With r2SCAN, we obtain for Sr3Zn4Sn4 in Immm an optical dielectric constant (real part, 633 nm) of 11 and an ε″(633 nm) of 25.

Calculations on K3PtP2 in C2/c with r²SCAN+rVV10 yield an optical dielectric constant (real part, 633 nm) of 5.5 and an ε″(633 nm) of 5.2.

Calculations on Zr2TiN in Immm with r2SCAN yield an optical dielectric constant (real part, 633 nm) of 0.70 and an ε″(633 nm) of 22.

Calculations on HfRhIrIn in I-4m2 with r2SCAN yield an optical dielectric constant (real part, 633 nm) of 9.0 and an ε″(633 nm) of 20.

Calculations on Y2PtIn8 in P4/mmm with r2SCAN yield an optical dielectric constant (real part, 633 nm) of -7.8 and an ε″(633 nm) of 28.

Calculations on W2NiRh in Pmm2 with r2SCAN yield an optical dielectric constant (real part, 633 nm) of 2.6 and an ε″(633 nm) of 26.

With r2SCAN, we obtain for ScAgZnSn in Pmmm an optical dielectric constant (real part, 633 nm) of -1.8 and an ε″(633 nm) of 20.

With r2SCAN, we obtain for V5Mo4Al in P4/mmm an optical dielectric constant (real part, 633 nm) of -1.7 and an ε″(633 nm) of 27.